InSc2B2N5 (R3m), P = 1.5 GPa; GGA-PBEsol; density of states within about 0.2 eV of the Fermi level 0.416 states/eV per atom
PbV3C (Cmcm), P = 8 GPa; DFT-LDA; density of states within about 0.2 eV of the Fermi level 0.698 states/eV per atom
InRh2Zn (Fm-3m); HSE06 hybrid DFT; density of states within about 0.2 eV of the Fermi level 0.257 states/eV per atom; mean Fermi velocity 8.566 10⁵ m/s
VFePt2 (P4/mmm); rev-vdW-DF2+SOC (remark: doubtful); density of states within about 0.2 eV of the Fermi level 0.889 states/eV per atom; largest spin moment on one atom 2.445 μB; largest orbital moment on one atom, in size 0.069 μB
CuNiTe (F-43m); r2SCAN+rVV10; density of states within about 0.2 eV of the Fermi level 0.500 states/eV per atom; mean Fermi velocity 6.223 10⁵ m/s
Zr2C (P42/mnm); MVS; density of states within about 0.2 eV of the Fermi level 0.608 states/eV per atom
InMnTa2 (P4/mmm); r2SCAN+SOC; density of states within about 0.2 eV of the Fermi level 0.583 states/eV per atom
PtO (F-43m); OFR2; density of states within about 0.2 eV of the Fermi level 1.467 states/eV per atom; mean Fermi velocity 3.020 10⁵ m/s; energy relative to the P42/m structure 874.6 meV/atom
InCu2Ta (Fm-3m); HSE06 hybrid DFT; density of states within about 0.2 eV of the Fermi level 0.364 states/eV per atom; mean Fermi velocity 4.813 10⁵ m/s
Pd5TaSi (P4/mmm); r2SCAN meta-GGA; density of states within about 0.2 eV of the Fermi level 0.685 states/eV per atom; shear modulus (Hill average) 55.50 GPa; Young's modulus (Hill average) 152.6 GPa; elastic constant C11 254.9 GPa; elastic constant C12 195.4 GPa; elastic constant C13 158.8 GPa
Ga2Au3Y (001) (C2/m), 12.7 Å thin film; DFT-LDA; density of states within about 0.2 eV of the Fermi level 0.457 states/eV per atom
Ag2CaGe2 (I4/mmm), ε_biax = +4.5% in the (001) plane; SCAN; density of states within about 0.2 eV of the Fermi level 0.300 states/eV per atom
AgZn2Nb (P4/mmm), at the lattice parameters of NbAu2Ag; WC; density of states within about 0.2 eV of the Fermi level 0.439 states/eV per atom; mean Fermi velocity 5.566 10⁵ m/s
Pt5W (P4/mmm), at the lattice parameters of CrPt5; TM (remark: doubtful: the average over energy may be far from the value at the Fermi level itself, and can even change the other way); density of states within about 0.2 eV of the Fermi level 1.108 states/eV per atom
Al2CuNi3Hf2 (11-20) (P3m1), 4.1 Å thin film; r2SCAN+rVV10; density of states within about 0.2 eV of the Fermi level 0.756 states/eV per atom
Au3PtCa2 (R-3m); r2SCAN-L; density of states within about 0.2 eV of the Fermi level 0.471 states/eV per atom
InAg4Au (100) (C2/m), 17.3 Å thin film; r2SCAN+SOC; density of states within about 0.2 eV of the Fermi level 0.286 states/eV per atom
Pd4AgGaP (P4/mmm); GGA-PBEsol; density of states within about 0.2 eV of the Fermi level 0.389 states/eV per atom; shear modulus (Hill average) 55.33 GPa; Young's modulus (Hill average) 150.1 GPa; elastic constant C11 234.4 GPa; elastic constant C12 166.3 GPa; elastic constant C13 128.1 GPa
InY3Mg2 (P-3m1); r2SCAN meta-GGA; density of states within about 0.2 eV of the Fermi level 0.814 states/eV per atom; Drude plasma energy (mean over directions) 2.796 eV; Drude plasma energy (in the basal plane) 2.821 eV; Drude plasma energy (along c) 2.745 eV; resistivity times mean free path, ρλ (mean over directions) 22.07 10⁻¹⁶ Ω m²; resistivity times mean free path, ρλ (in the basal plane) 22.43 10⁻¹⁶ Ω m²
NbTi3CN3 (P4mm); optB88-vdW; density of states within about 0.2 eV of the Fermi level 0.423 states/eV per atom
Al6ScY (P-6m2); GGA-PBEsol; density of states within about 0.2 eV of the Fermi level 0.417 states/eV per atom
Al3NiW2 (R-3m); GGA-PBEsol; density of states within about 0.2 eV of the Fermi level 0.416 states/eV per atom; shear modulus (Hill average) 140.9 GPa; Young's modulus (Hill average) 345.1 GPa; elastic constant C11 376.2 GPa; elastic constant C12 104.2 GPa; elastic constant C13 113.3 GPa
Zn2RuLa3 (P4/mmm); HSE06 hybrid DFT; density of states within about 0.2 eV of the Fermi level 0.893 states/eV per atom
TmNi2P2 (I4/mmm); HSE03; density of states within about 0.2 eV of the Fermi level 0.787 states/eV per atom; spin polarisation near the Fermi level -62.88 %; largest spin moment on one atom 1.335 μB